Computed values

| Crystal | Symmetry | Theory | Result |
|---|---|---|---|
| Li$_{2}$MgCd | Fm-3m | MS2 | cell volume 289.9 Å³; number of formula units Z 4; volume per atom 18.12 Å³ |
| LaRh$_{2}$Ge$_{2}$ | I4/mmm | r2SCAN | cell volume 186.9 Å³; number of atoms in the cell 10; volume per atom 18.69 Å³ |
| SrHgSb | C2/m | r²SCAN+rVV10 | cell volume 351.8 Å³; number of atoms in the cell 12 |
| C32H26O6 | P-1 | r²SCAN+rVV10 | cell volume 568.3 Å³; number of atoms in the cell 64; volume per atom 8.880 Å³ |
| Pd$_{4}$CuNiIn$_{6}$ | I4/mmm | SevenNet-0 (machine-learned potential) | cell volume (Z = 2) 419.2 Å³ |
| Rb$_{3}$NbO$_{4}$ | I4/mmm | optB88-vdW | cell volume (Z = 2) 296.1 Å³ |
| Mg$_{5}$Au | R32 | PW91 | cell volume (hexagonal axes, 18 atoms) 366.6 Å³; volume per atom 20.37 Å³ |
| CoAgTe$_{4}$ | P2/m | r2SCAN | cell volume 155.6 Å³; number of atoms in the cell 6 |
| AgAlSe$_{2}$ | P3m1 | PBEsol | cell volume (Z = 1) 83.58 Å³; volume per atom 20.89 Å³ |
| GeBiTe$_{3}$ | P2$_{1}$/m | r²SCAN+rVV10 | cell volume (Z = 2) 311.8 Å³; volume per atom 31.18 Å³ |
| Ni$_{5}$Pt$_{3}$ | P3m1 | r2SCAN | cell volume 304.1 Å³; number of atoms in the cell 24 |
| Sc2MnRu3Si4 | C222 | r2SCAN | cell volume (20 atoms) 311.9 Å³ |
| Ag$_{2}$GeTe$_{2}$S | Cmc2$_{1}$ | r2SCAN | cell volume 671.0 Å³; number of formula units Z 4; volume per atom 27.96 Å³ |
| Pd$_{2}$AgCu$_{3}$ | P4/mmm | PET-OMat-S (machine-learned potential) | cell volume (6 atoms) 83.87 Å³ |
| YRhZn | Pnma | r2SCAN | cell volume (Z = 4) 224.2 Å³ |
| CrTiNbN$_{3}$ | P3m1 | PET-OMat-S (machine-learned potential) | cell volume (12 atoms) 117.4 Å³ |
| Rb$_{2}$HfF$_{6}$ | P-3m1 | PBE0 | cell volume (Z = 1) 162.9 Å³ |
| TiNbWC$_{3}$ | P3m1 | r2SCAN | cell volume 63.54 Å³; number of atoms in the cell 6; volume per atom 10.59 Å³ |
| beta-BaZn$_{2}$As$_{2}$ | I4/mmm | r²SCAN+rVV10 | cell volume (10 atoms) 226.5 Å³ |
| In$_{4}$NPAs$_{2}$ | Amm2 | PET-MAD-S 1.6 (machine-learned potential) | cell volume 385.2 Å³; number of atoms in the cell 16 |
| Mg$_{3}$Au$_{2}$Ga | P4/mmm | r2SCAN | cell volume (6 atoms) 107.2 Å³ |
| Cu3VTe4 | P-43m | HSE06 | cell volume (Z = 1) 213.5 Å³; volume per atom 26.69 Å³ |
| ordered Sn$_{0.5}$Si$_{0.5}$SSe | C2/m | rev-vdW-DF2 | cell volume (12 atoms) 273.5 Å³ |
| SiP$_{2}$O$_{7}$ | P6$_{3}$/m | r2SCAN | cell volume 232.0 Å³; number of formula units Z 2 |
| LaPtSbO$_{6}$ | P312 | r2SCAN | cell volume (9 atoms) 125.6 Å³ |
| AuIn$_{3}$O$_{6}$ | P-1 | r²SCAN+rVV10 | cell volume 122.3 Å³; number of formula units Z 1 |
| Ti$_{3}$Nb$_{3}$W$_{2}$Al$_{4}$ | I4/mmm | r²SCAN-L | cell volume 393.4 Å³; number of atoms in the cell 24; volume per atom 16.39 Å³ |
| fcc Sb | Fm-3m | LDA | cell volume 102.1 Å³; number of atoms in the cell 4; volume per atom 25.52 Å³ |
| ZrSPo | Pnma | r²SCAN+rVV10 | cell volume (12 atoms) 340.8 Å³ |
| O2-LiCoO2 | P63mc | MACE-MPA-0 (machine-learned potential) | cell volume (Z = 2) 68.38 Å³ |
| ErOF | R-3m | r2SCAN | cell volume (hexagonal axes, Z = 6) 226.8 Å³ |
| KYAg$_{10}$ | P6/mmm | PET-OMAD-S (machine-learned potential) | cell volume 242.4 Å³; number of atoms in the cell 12 |